{"compound": "tetragonal LiBGeO4", "space_group": "I-4", "method": "DFT (LDA)", "cell volume [Å³]": 135.8, "number of formula units Z": 2}
{"compound": "HgTe", "space_group": "P3221", "method": "DFT-r2SCAN", "cell volume (Z = 3) [Å³]": 196.6}
{"compound": "tetragonal hafnium titanium silicide (HfTiSi)", "space_group": "I4/mmm", "method": "DFT-PBEsol", "cell volume [Å³]": 200.2, "number of atoms in the cell": 12}
{"compound": "tetragonal intermetallic Hf2Al", "space_group": "I4/mcm", "method": "r2SCAN+SOC", "cell volume [Å³]": 242.2, "number of atoms in the cell": 12}
{"compound": "NaKTa2S4", "space_group": "P-3m1", "method": "DFT-PBEsol", "cell volume [Å³]": 146.9, "number of formula units Z": 1}
{"compound": "monoclinic intermetallic Y2ZnAuAl4", "space_group": "Pm", "method": "PET-MAD-S 1.6 (machine-learned potential)", "cell volume (Z = 1) [Å³]": 153.4}
{"compound": "orthorhombic Cs2Pb2Cl3I3", "space_group": "Pmmm", "method": "DFT-PBE", "cell volume [Å³]": 453.1, "number of atoms in the cell": 10}
{"compound": "alpha-NaVO3", "space_group": "C2/c", "method": "MACE-MPA-0 (machine-learned potential)", "cell volume [Å³]": 612.3, "number of formula units Z": 8}
{"compound": "monoclinic CrTc2O2F7", "space_group": "C2/c", "method": "r2SCAN+U", "cell volume [Å³]": 603.4, "number of atoms in the cell": 48}
{"compound": "orthorhombic Ag2HgSiTe4", "space_group": "Pmn21", "method": "DFT-r2SCAN", "cell volume [Å³]": 505.1, "number of formula units Z": 2, "volume per atom [Å³]": 31.57}
{"compound": "orthorhombic intermetallic BaAl2", "space_group": "Imma", "method": "DFT-PBE", "cell volume [Å³]": 326.5, "number of atoms in the cell": 12}
{"compound": "Pt2CuGa", "space_group": "P4/mmm", "method": "OFR2", "cell volume [Å³]": 55.22, "number of atoms in the cell": 4, "volume per atom [Å³]": 13.80}
{"compound": "Te", "space_group": "C2", "method": "MACE-MPA-0 (machine-learned potential)", "remark": "doubtful: it relaxed to a cell whose proportions differ from the given one's by over 8%", "cell volume (6 atoms) [Å³]": 195.7}
{"compound": "monoclinic strontium iron nitride (Sr2Fe2N3)", "space_group": "C2/c", "method": "DFT-PBE", "cell volume (Z = 4) [Å³]": 478.0}
{"compound": "rhombohedral Ti3Te2Se", "space_group": "R32", "method": "optPBE-vdW", "cell volume (hexagonal axes) [Å³]": 367.0, "number of atoms in the cell": 18, "volume per atom [Å³]": 20.39}
{"compound": "orthorhombic tantalum tungsten sulfide (TaWS4)", "space_group": "Pmmn", "method": "r2SCAN+D3(BJ)", "cell volume (Z = 2) [Å³]": 224.2, "volume per atom [Å³]": 18.69}